First-principles data

At the r²SCAN level, Cr₃GeC [Cmcm] shows a unit cell volume (20 atoms) of 236.0 Å³. According to GGA-PBE, CuCo2S4 [Fd-3m] has a volume of the unit cell of 851.2 Å³ and a number of atoms in the cell of 56. At the r²SCAN level, ZnAg₂Sc₃ [P4/mmm] shows a cell volume (6 atoms) of 116.6 Å³. At the r²SCAN level, TiNb3C4 [Pmm2] shows a volume of the unit cell (8 atoms) of 96.90 Å³.